{"compound": "orthorhombic Ba2CoS3", "space_group": "Pnma", "method": "r2SCAN", "volume of the unit cell (24 atoms) [Å³]": 635.0, "volume per atom [Å³]": 26.46}
{"compound": "monoclinic lanthanum disulfide", "space_group": "C2/m", "method": "PET-OMAD-S (machine-learned potential)", "volume of the unit cell [Å³]": 302.5, "number of atoms in the cell": 12}
{"compound": "BaTb2ZnO5", "space_group": "Pnma", "method": "r2SCAN", "volume of the unit cell [Å³]": 502.6, "number of formula units Z": 4}
{"compound": "orthorhombic MnAl6", "space_group": "Cmcm", "method": "r2SCAN", "volume of the unit cell (Z = 4) [Å³]": 417.4}
{"compound": "celestine (strontium sulfate)", "method": "HSE06", "volume of the unit cell [Å³]": 313.2, "number of atoms in the cell": 24}
{"compound": "InAl5", "space_group": "P4/mmm", "method": "PBEsol", "volume of the unit cell [Å³]": 106.6, "number of formula units Z": 1}
{"compound": "Ti6CrOsRu4", "space_group": "Immm", "method": "PET-OMat-S (machine-learned potential)", "volume of the unit cell [Å³]": 349.1, "number of formula units Z": 2}
{"compound": "cubic TaSTe", "space_group": "F-43m", "method": "PET-OMAD-S (machine-learned potential)", "volume of the unit cell [Å³]": 1126, "number of formula units Z": 16}
{"compound": "rutile hafnia", "method": "SevenNet-0+D3(BJ) (machine-learned potential)", "volume of the unit cell (Z = 2) [Å³]": 75.25, "volume per atom [Å³]": 12.54}
{"compound": "monoclinic Sn6Se5Te", "space_group": "C2/m", "method": "PET-OMAD-S (machine-learned potential)", "volume of the unit cell (Z = 2) [Å³]": 650.5}
{"compound": "cubic Ba2Pd", "space_group": "Pa-3", "method": "r2SCAN", "volume of the unit cell [Å³]": 495.4, "number of formula units Z": 4}
{"compound": "orthorhombic TiNi2Si2", "space_group": "Fmmm", "method": "r2SCAN", "volume of the unit cell [Å³]": 254.5, "number of atoms in the cell": 20}
{"compound": "monoclinic RbKLiAs", "space_group": "P21/m", "method": "PBEsol", "volume of the unit cell (Z = 2) [Å³]": 250.6}
{"compound": "orthorhombic Nb3Zn", "space_group": "Pmm2", "method": "PBEsol", "volume of the unit cell [Å³]": 67.29, "number of atoms in the cell": 4, "volume per atom [Å³]": 16.82}
{"compound": "monoclinic SnGeTe2", "space_group": "Cm", "method": "MACE-MPA-0 (machine-learned potential)", "volume of the unit cell [Å³]": 246.9, "number of atoms in the cell": 8}
{"compound": "rhombohedral Sc4AuAg2Cd", "space_group": "R-3m", "method": "r2SCAN+D3(BJ)", "volume of the unit cell (hexagonal axes, Z = 3) [Å³]": 475.2}
{"compound": "Sc5InN6", "space_group": "C2/m", "method": "r2SCAN", "volume of the unit cell (Z = 2) [Å³]": 280.3, "volume per atom [Å³]": 11.68}
{"compound": "TiAl2", "space_group": "I41/amd", "method": "OFR2", "volume of the unit cell [Å³]": 373.4, "number of formula units Z": 8}
{"compound": "orthorhombic MoCr2C", "space_group": "Cmcm", "method": "PET-OMat-S (machine-learned potential)", "volume of the unit cell (16 atoms) [Å³]": 169.9}
{"compound": "cubic Li2CdPb", "space_group": "F-43m", "method": "PBE+D3(BJ)", "volume of the unit cell [Å³]": 321.1, "number of formula units Z": 4}
{"compound": "Cs2Li2Br3Cl", "space_group": "P4mm", "method": "r2SCAN", "volume of the unit cell [Å³]": 260.2, "number of formula units Z": 1}
{"compound": "rhombohedral ScBiO3", "space_group": "R3c", "method": "MACE-MPA-0+D3(BJ) (machine-learned potential)", "volume of the unit cell (hexagonal axes, Z = 6) [Å³]": 415.5, "volume per atom [Å³]": 13.85}
{"compound": "tetragonal BaAl4", "space_group": "I4/mmm", "method": "r2SCAN", "volume of the unit cell [Å³]": 236.3, "number of formula units Z": 2}
{"compound": "TaW3Si3Ge", "space_group": "Pmm2", "method": "PBE", "volume of the unit cell (8 atoms) [Å³]": 122.8, "volume per atom [Å³]": 15.35}
{"compound": "Al3TaO7", "space_group": "P-1", "method": "r2SCAN", "volume of the unit cell (22 atoms) [Å³]": 211.0}
{"compound": "trigonal ErNiNpO6", "space_group": "P-31c", "method": "r2SCAN+U", "volume of the unit cell (18 atoms) [Å³]": 231.5}
{"compound": "InScB2N4", "space_group": "I-42m", "method": "PET-OMAD-S (machine-learned potential)", "volume of the unit cell [Å³]": 153.8, "number of formula units Z": 2}
{"compound": "monoclinic MgCdTi2N4", "space_group": "Pc", "method": "HSE06", "volume of the unit cell [Å³]": 209.2, "number of formula units Z": 2}
{"compound": "orthorhombic sodium niobium oxide", "space_group": "Pnma", "method": "r2SCAN", "volume of the unit cell (Z = 4) [Å³]": 234.2}
{"compound": "MgMnO2", "space_group": "R-3m", "method": "r2SCAN+U", "volume of the unit cell (hexagonal axes, 12 atoms) [Å³]": 121.8, "volume per atom [Å³]": 10.15}
{"compound": "rhombohedral SrMg2As2O8", "space_group": "R-3", "method": "MACE-MPA-0 (machine-learned potential)", "volume of the unit cell (hexagonal axes) [Å³]": 492.7, "number of formula units Z": 3}
{"compound": "tetragonal Ti8MoWRh6", "space_group": "I4/mmm", "method": "r2SCAN", "volume of the unit cell [Å³]": 481.2, "number of atoms in the cell": 32}